Computed values

| Crystal | Symmetry | Functional | Result |
|---|---|---|---|
| δ′-NbN | P6$_3$/mmc, No. 194 | GGA-PBEsol | unit-cell volume 41.70 Å³; number of formula units Z 2; volume per atom 10.42 Å³ |
| Sr$_3$CoC$_3$P$_3$ | P6$_3$/m, No. 176 | HSE | volume of the conventional unit cell 456.8 Å³; number of atoms in the cell 20; volume per atom 22.84 Å³ |
| rhombohedral Ti2CrWC4 | R-3m | GGA-PBEsol | cell volume (hexagonal axes) 228.1 Å³; number of formula units Z 3 |
| AgAlS$_2$ | R$\bar{3}$m, No. 166 | r2SCAN+rVV10 | unit cell volume (hexagonal axes, 12 atoms) 206.2 Å³ |
| IrMoO$_6$ | P2$_1$/c, No. 14 | r²SCAN | unit-cell volume (16 atoms) 203.4 Å³ |
| Hf2TiNbN4 | I-4m2 | r²SCAN | unit cell volume 174.9 Å³; number of formula units Z 2 |
| SbGaO$_2$S | P4mm, No. 99 | LDA | cell volume (5 atoms) 74.80 Å³; volume per atom 14.96 Å³ |
| Ga2AlB2Sb5 | Cm | MS-PBEl | cell volume V 491.5 Å³; number of atoms in the cell 20 |
| NaMnF$_4$ | P2$_1$/c, No. 14 | r²SCAN | conventional cell volume 154.8 Å³; number of atoms in the cell 12; volume per atom 12.90 Å³ |
| YIrGa5 | P4/mmm | HSE | unit cell volume (7 atoms) 127.3 Å³; volume per atom 18.19 Å³ |
| CdHgSSe | P222$_1$, No. 17 | LDA | unit cell volume 211.4 Å³; number of formula units Z 2 |
| LaZnGa | P6$_3$/mmc, No. 194 | r²SCAN | unit-cell volume (Z = 2) 141.0 Å³ |
| SrMgSn2Al | I-4m2 | GGA-PBEsol | unit cell volume (Z = 2) 264.4 Å³ |
| Zr4AsSe5 | C2/m | SevenNet-0 (machine-learned potential) | conventional cell volume 485.7 Å³; number of formula units Z 2 |
| TiSiO$_4$ | Cmmm, No. 65 | GGA-PBE | volume of the conventional unit cell (12 atoms) 112.2 Å³; volume per atom 9.350 Å³ |
| rock-salt CuCl | - | r²SCAN | unit cell volume 131.8 Å³; number of formula units Z 4 |
| PdNiSi | P$\bar{6}$2m, No. 189 | PET-OMat-S (machine-learned potential) | volume of the unit cell (Z = 3) 114.6 Å³ |
| Mg$_2$Co$_3$O$_8$ | C2/m, No. 12 | r²SCAN | unit cell volume 250.4 Å³; number of atoms in the cell 26; volume per atom 9.630 Å³ |
| CdZn2HgSTe3 | Amm2 | Stillinger-Weber (force field) | unit cell volume 456.7 Å³; number of formula units Z 2 |
| YPd$_3$S$_4$ | Pm$\bar{3}$n, No. 223 | r2SCAN+rVV10 | unit cell volume (Z = 2) 293.6 Å³ |
| Cs2O | Pnma | r²SCAN | volume of the unit cell 409.4 Å³; number of formula units Z 4; volume per atom 34.12 Å³ |
| LaMg$_3$Al$_2$ | Immm, No. 71 | r²SCAN | unit cell volume (24 atoms) 585.4 Å³ |
| CaZnOS | P6$_3$mc, No. 186 | PBEsol+U | unit-cell volume 133.7 Å³; number of formula units Z 2; volume per atom 16.71 Å³ |
| ordered Zr$_{1.5}$Ti$_{1.5}$CN$_2$ | Pmm2, No. 25 | r²SCAN | conventional cell volume (12 atoms) 133.8 Å³ |